Simulation summary

Calculations on ordered PtTe0.75S0.25 in No. 121 with PBEsol yield a unit cell volume of 383.3 Å³ and a number of atoms in the cell of 16.
With PBEsol, we obtain for SrRuO3 in I4/mcm a conventional cell volume of 238.3 Å³ and a number of formula units Z of 4.
With r2SCAN, we obtain for Ir2RhNi9 in No. 12 a unit cell volume of 277.7 Å³ and a number of formula units Z of 2.
Calculations on C4H8N2O5 in No. 14 with r²SCAN+rVV10 yield a cell volume (76 atoms) of 641.4 Å³ and a volume per atom of 8.440 Å³.